First-principles data

PBE predicts that La2Cu2In intermetallic (P4/mbm, no. 127) has a cell volume of 246.1 Å³, a number of formula units Z of 2 and a volume per atom of 24.61 Å³.